tetragonal InAsS4 (I-4) / PBEsol / effective mass of electrons: 0.77 m_e
monoclinic PdAs2F8 (C2/m) / r²SCAN+rVV10 / effective mass of electrons: 1.70 m_e
monoclinic Na2Lu(CO3)(PO4) (P21/m) / r2SCAN / effective mass of electrons: 0.58 m_e
Ta3SBr6Cl (P3m1) / r²SCAN+rVV10 / effective mass of electrons: 2.80 m_e
triclinic Pr5Si2O8(SeO3)3F (P-1) / r2SCAN / effective mass of electrons: 5.30 m_e
K2PI5 (I4mm) / r²SCAN+rVV10 / effective mass of electrons: 0.51 m_e
triclinic SrAs2Se3S (P1) / MS-PBEl / effective mass of electrons: 0.33 m_e
orthorhombic SrCa2O3 (Immm) / LMBJ / effective mass of electrons: 0.80 m_e
Bi2H2ClI3 (P3m1) / LDA / effective mass of electrons: 0.28 m_e
monoclinic C12H13FO4 (P21) / r²SCAN+rVV10 / effective mass of electrons: 7.40 m_e
monoclinic Ba2SrMgZn2Se6 (C2/m) / r2SCAN / effective mass of electrons: 0.42 m_e
monoclinic CaLaCrSnO6 (Pc) / r²SCAN+U / effective mass of electrons: 1.10 m_e
C8H6S2 (P21/c), -0.75% uniaxial strain along [001] / HSE06+D3 / effective mass of electrons: 2.60 m_e
orthorhombic Bi12FeO20 (I222) / r²SCAN+U / effective mass of electrons: 27.00 m_e
tetragonal CuAl2PS2 (I-4m2) / PBEsol / effective mass of electrons: 0.36 m_e
trigonal Sc2CF2 (P-3m1) / r²SCAN+rVV10 / effective mass of electrons: 0.66 m_e
51R-silicon carbide / r2SCAN / effective mass of electrons: 0.52 m_e [experiment: SiC (α, wurtzite, P63mc): electron mass 0.6 m_e]
Pb2HfZrO6 (R3) / r2SCAN / effective mass of electrons: 0.94 m_e
C14H14BrNO2 (Cc) / r²SCAN+rVV10 / effective mass of electrons: 6.10 m_e
monoclinic Tl3NpSb2Se6 (C2/m) / r²SCAN+rVV10 / effective mass of electrons: 0.23 m_e
triclinic C18H10Cl8CuF4N2S2 (P-1) / r²SCAN+rVV10 / effective mass of electrons: 24.00 m_e
Hf2SnGeO8 (I-4m2), +2.25% shear strain between [110] and [001] / r2SCAN / effective mass of electrons: 0.45 m_e
rhombohedral CsBa2TlI6 (R3) / r2SCAN / effective mass of electrons: 1.36 m_e
monoclinic Cs2GaP3O10 (P21/c) / r2SCAN / effective mass of electrons: 0.51 m_e